Computed values

1. cubic ordered MoGe$_{0.25}$Sn$_{0.75}$ [P-43m, #215]: TM unit cell volume (8 atoms) 221.5 Å³, volume per atom 27.69 Å³
2. monoclinic Na$_{5}$HCl$_{3}$F [Cm, #8]: DFT-r2SCAN cell volume 371.4 Å³, number of formula units Z 2
3. tetragonal Mg$_{2}$CuAlS$_{4}$ [I-42m, #121]: PET-OMat-S (machine-learned potential) cell volume 332.9 Å³, number of formula units Z 2
4. Ag4In [Ccce]: DFT-PBE volume of the unit cell 422.6 Å³, number of formula units Z 4
5. orthorhombic Hg$_{2}$Zn [Pnnm, #58]: DFT-r2SCAN unit-cell volume (Z = 2) 137.0 Å³
6. tetragonal NaCu$_{2}$TaSe$_{4}$ [P-42m, #111]: r²SCAN+rVV10 unit cell volume (8 atoms) 222.0 Å³
7. trigonal Nb$_{5}$Mo [P-3m1, #164]: DFT-r2SCAN volume of the conventional unit cell (6 atoms) 105.2 Å³
8. K2PtICl3 [Amm2]: r²SCAN+rVV10 unit cell volume 423.2 Å³, number of formula units Z 2, volume per atom 30.23 Å³